First-principles data

According to WC, ordered Ba$_{0.5}$Sr$_{0.5}$Mg$_{2}$As$_{2}$ (C2/m, No. 12) has a formation energy of -1.03 eV atom⁻¹. According to r2SCAN + spin-orbit coupling, electron carriers in BiGaTeO$_{6}$ (P312, No. 149) has a peak relaxation-time-normalized power factor at 300 K with S at least 100 μV K⁻¹ in absolute value of 5.0 ×10¹⁰ W/(m K² s). According to r2SCAN, Ti5Ga4 (P63/mcm) has a Curie–Weiss θ of 237 K. At the r2SCAN+U+rVV10 level, MnTeF$_{2}$ (R-3m, No. 166) shows a V$_{zz}$(Mn) of 3.97 ×10²¹ V/m², a manganese electric field gradient (EFG) asymmetry parameter of 0.00, a modulus of the manganese nuclear quadrupole coupling e²Qq/h of 31.7 MHz, a highest NQR transition frequency for Mn of 9.50 MHz, a V$_{zz}$(Te) of -77.3 ×10²¹ V/m² and a tellurium electric field gradient (EFG) asymmetry parameter of 0.00. According to r2SCAN+rVV10, C$_{4}$H$_{14}$F$_{4}$N$_{2}$O$_{2}$V (P-1, No. 2) has a bulk elastic modulus of 32 GPa. According to r2SCAN shifted to the HSE06 gap, Rb2BaPt2(CN)8 (P4/mmm) has a n(E ⊥ c) at 589 nm of 1.84 and a refractive index along the c axis at 589 nm of 1.87. At the r2SCAN+rVV10 level, Sr$_{2}$CaLaS$_{4}$ (P2/m, No. 10) shows an interband ε$_{2}$ at 0.5 eV of 0.08, an interband ε$_{2}$ at 0.75 eV of 0.32, an interband ε$_{2}$ at 1 eV of 1.2, an interband ε$_{2}$ at 1.25 eV of 0.57, an interband ε$_{2}$ at 1.5 eV of 0.34 and an interband ε$_{2}$ at 2 eV of 0.73. At the HSE06 level, monoclinic Sr2GaSnP (P2_1/m) shows a calculated band gap E$_{g}$ of 0.19 eV. According to r2SCAN with HSE06 band edges, a Sr-site vacancy in SrBe$_{2}$N$_{2}$ (I4/mcm, No. 140) (defect formation energy minimized over growth conditions) (remark: further charges may be stable) has an E$_{form}$ at the VBM (q = -1) of 5.88 eV and an E$_{form}$ at the VBM (q = -2) of 6.68 eV. According to r2SCAN+rVV10, TlRuH$_{2}$F$_{8}$ (C2/m, No. 12) has an effective electron mass in the a direction of 12 m₀ and an electron effective mass along the b axis of 29 m₀. According to r2SCAN+rVV10, ordered Cs$_{0.25}$Na$_{0.75}$I (Cmmm, No. 65) has a ⟨V$_{Bader}$⟩(Cs) of 37.8 Å3, a ⟨V$_{Bader}$⟩(Na) of 11.2 Å3 and a ⟨V$_{Bader}$⟩(I) of 59.8 Å3. According to r2SCAN, IrInSn (F-43m, No. 216) has a calculated density of 11.07 g/cm^3, an energy relative to the most stable decomposition products of -2 meV per atom, a cohesive energy of 4.55 eV atom⁻¹ and a total DOS at the Fermi energy of 0.50 per eV per atom. According to r2SCAN, Y2ScSbO7 (Imma) (at 300 K) has a median mean free path of heat-carrying phonons of 17 nm, a median phonon group velocity (heat-carrying modes) of 3.8 km s⁻¹ and a median lifetime of heat-carrying phonons of 4.3 ps. At the LDA level, Ca$_{2}$PI (P3m1, No. 156) shows a lowest q = 0 optical phonon frequency ν$_{opt}$ (minus sign if imaginary) of 65.66 cm⁻¹. According to r2SCAN+rVV10, La4PtSe2S (P2/m) has a CIE 1976 lightness of 50, a CIELAB a* (+ red, − green) of 22, a yellowness (b*) of -5 and a CIELAB chroma of 22. At the r2SCAN level, Ca2MgAu9Zn2 (C222) shows a V$_{zz}$(Ca) of 0.69 ×10²¹ V/m², a calcium electric field gradient (EFG) asymmetry parameter of 0.05, a modulus of the calcium nuclear quadrupole coupling e²Qq/h of 0.676 MHz, a highest NQR transition frequency for Ca of 0.145 MHz and a V$_{zz}$(Mg) of 0.51 ×10²¹ V/m². At the LDA level, TiMo$_{2}$Si$_{3}$C$_{6}$ (P3m1, No. 156) shows an electronic density of states near the Fermi level (within about 0.4 eV) of 0.326 states/eV per atom. According to rVV10, MoSbBi (I4/mmm, No. 139) (under biaxial strain of +1.5% in the (001) plane, other dimensions fixed) has an electronic density of states near the Fermi level (within about 0.2 eV) of 0.592 states/eV per atom, a strain energy per atom of 5.052 meV per atom and an average in-plane stress (tensile positive) of 2.017 GPa. According to PET-OMat-S (machine-learned potential), La4PAsSb2 (P2/m) (remark: without LO-TO splitting) has a highest phonon wavenumber at q = 0 (without LO–TO splitting) of 199 cm⁻¹. According to HSE06 + spin-orbit coupling, Al$_{x}$Ga$_{1-x}$As (x = 0.8125)/ZnSe on GaAs(110) has a VBO (Al$_{0.8125}$Ga$_{0.1875}$As − ZnSe) of 0.615 eV, a calculated bandgap of Al$_{0.8125}$Ga$_{0.1875}$As of 1.961 eV and a calculated bandgap of ZnSe of 2.318 eV. At the r2SCAN+U level, LaCoSeO$_{6}$ (P312, No. 149) shows an electron occupation of the 5d subshell per lanthanum atom of 1.0, a La 5d-band center vs. VBM (occupied states) of -3.55 eV, an electron occupation of the 4f subshell per lanthanum atom of 0.2, a La 4f-band center vs. VBM (occupied states) of -2.25 eV, an electron occupation of the 3d subshell per cobalt atom of 7.1 and a Co 3d-band center vs. VBM (occupied states) of -2.00 eV. At the r2SCAN+U level, KNiP$_{3}$O$_{9}$ (R3, No. 146) shows an effective density of states in the valence band at 300 K of 1.4e+21 cm⁻³, an energy offset ΔE to the next same-spin valence band of 0.00 eV and a splitting between the highest spin-up and highest spin-down valence states of 0.01 eV. According to r2SCAN, Sc2CoCuC (P4/mmm) has an elastic stiffness constant C$_{11}$ of 269 GPa, an elastic stiffness constant C$_{12}$ of 38.6 GPa, an elastic stiffness constant C$_{13}$ of 44.9 GPa, an elastic stiffness constant C$_{33}$ of 362 GPa, an elastic stiffness constant C$_{44}$ of 49.9 GPa and an elastic stiffness constant C$_{66}$ of 52.4 GPa. According to r2SCAN, Na$_{2}$MnSiO$_{4}$ (Pc, No. 7) has a d$_{33}$,max of 13.2 pC/N, a maximum longitudinal piezoelectric stress coefficient of 0.82 C/m2, a highest e$_{31}$,f of a substrate-clamped film of 0.88 C/m2, a hydrostatic piezoelectric coefficient d$_{h}$ of 1.3 pC/N and a highest piezoelectric charge constant in shear of 19.2 pC/N. At the r2SCAN level, CeY$_{4}$N$_{5}$ (I4/m, No. 87) shows a magnetic moment per atom of 0.04 μ_B/atom. At the r2SCAN level, the (210) surface of SnB4S7 (Pmn21) (ending in S over BS and S, from the bulk band edges) shows a surface IP of 5.87 eV. According to r2SCAN+rVV10, In$_{3}$NpCl$_{7}$ (Cm, No. 8) has a volume magnetization μ$_{0M}$ of 0.11 T. According to r2SCAN+rVV10, BiCuO$_{2}$ (P2$_{1}$/m, No. 11) has a K of 52.9 GPa. At the r2SCAN level, Rh2In5 (C2/m) shows a cell volume per atom of 20.3 Å3/atom. At the r2SCAN level, Sr$_{5}$Zn$_{4}$ (C2/m, No. 12) shows a nearest-neighbour spacing d(Zn–Zn) of 2.60 Å and a nearest-neighbour Sr–Zn distance of 3.33 Å. According to HSE06, Pt2SnO6 (Pm) has a formation energy of -0.84 eV atom⁻¹. At the SevenNet-0 (machine-learned potential) level, Sr$_{3}$TeS$_{6}$ (C2/m, No. 12) shows a lowest q = 0 optical phonon frequency ν$_{opt}$ (minus sign if imaginary) of -42.23 cm⁻¹.